Calculated properties

When Sr3CoON2 (space group P4/mmm, No. 123) is calculated with r²SCAN, the square root of the per-axis mean-square displacement (MSD) of Sr at 298 K is 0.081 Å, the square root of the per-axis mean-square displacement (MSD) of Co at 298 K is 0.085 Å, the square root of the per-axis mean-square displacement (MSD) of O at 298 K is 0.098 Å and the square root of the per-axis mean-square displacement (MSD) of N at 298 K is 0.088 Å.
We ran r²SCAN on Tl2Pb2Ge2O7 (space group P-3m1, No. 164) and found that its average Tl Bader charge is 0.79 e, its average Pb Bader charge is 1.27 e, its average Ge Bader charge is 2.46 e and its average O Bader charge is -1.29 e.